trigonal AlCo2Na3O6 (P-3m1)
functional: r²SCAN+U
unit-cell volume: 112.0 Å³
number of atoms in the cell: 12

monoclinic Zr3S2Se2Te2 (C2/m)
functional: SCAN+rVV10
unit cell volume: 488.9 Å³
number of atoms in the cell: 18
volume per atom: 27.16 Å³

tetragonal LuGeS (P4/nmm)
functional: r²SCAN+SOC
unit cell volume: 117.8 Å³
number of formula units Z: 2

cubic barium aluminum niobate (Fm-3m)
functional: PBEsol
unit cell volume: 499.8 Å³
number of formula units Z: 4

rhombohedral YGdN2 (R-3m)
functional: r2SCAN
volume of the unit cell (hexagonal axes, 12 atoms): 180.4 Å³

tetragonal In5Zr4Sc (P4/mmm)
functional: r2SCAN
cell volume V (10 atoms): 220.1 Å³

Mg2La2Li2Si3Ge (C2)
functional: HSE06
cell volume: 415.1 Å³
number of atoms in the cell: 20

ZrWRe2N6 (Ama2)
functional: r2SCAN
conventional cell volume (Z = 4): 460.4 Å³

monoclinic Si39C41 (Cm)
functional: HSE06
cell volume V (160 atoms): 1626 Å³

rhombohedral AlAg (R-3m)
functional: PBE
volume of the unit cell (hexagonal axes): 101.7 Å³
number of formula units Z: 3

monoclinic Nb2TaSe6H3 (Cm)
functional: SevenNet-0+D3(BJ) (machine-learned potential)
unit cell volume: 437.3 Å³
number of atoms in the cell: 24
volume per atom: 18.22 Å³

HfCrB4 (Cmmm)
functional: r2SCAN
volume of the conventional unit cell: 213.1 Å³
number of atoms in the cell: 24

monoclinic Hf4MgN5 (C2/m)
functional: r2SCAN
volume of the unit cell: 226.8 Å³
number of formula units Z: 2
volume per atom: 11.34 Å³

monoclinic V2As2P (C2/m)
functional: PBE
unit cell volume (20 atoms): 318.0 Å³

orthorhombic CdZn2Se3 (Cmc21)
functional: WC
conventional cell volume: 591.2 Å³
number of atoms in the cell: 24

hexagonal calcium monoselenide (P63/mmc)
functional: r²SCAN+rVV10
volume of the conventional unit cell (4 atoms): 104.4 Å³

SrLa3Te4 (Cmmm)
functional: PBEsol
unit cell volume (Z = 2): 530.9 Å³
volume per atom: 33.18 Å³

cubic dipotassium monosulfide (Fm-3m)
functional: PBEsol
unit cell volume: 395.9 Å³
number of formula units Z: 4

rhombohedral MoWTaP3 (R3)
functional: PET-OMat-S (machine-learned potential)
unit cell volume (hexagonal axes): 270.2 Å³
number of atoms in the cell: 18
volume per atom: 15.01 Å³

hexagonal ordered Sn0.5Ge0.5 (P63/mmc)
functional: r2SCAN
conventional cell volume (4 atoms): 96.09 Å³
volume per atom: 24.02 Å³

Cu2Sb-type dimanganese antimonide
functional: revPBE
volume of the conventional unit cell (6 atoms): 103.3 Å³

KTP-type RbScAsO4F
functional: r2SCAN
unit cell volume (64 atoms): 1052 Å³
volume per atom: 16.43 Å³

orthorhombic BiSbSeTe2 (Imm2)
functional: MACE-MPA-0 (machine-learned potential)
unit cell volume (20 atoms): 634.0 Å³

rhombohedral InScY2N4 (R-3m)
functional: PBEsol
unit cell volume (hexagonal axes): 313.4 Å³
number of atoms in the cell: 24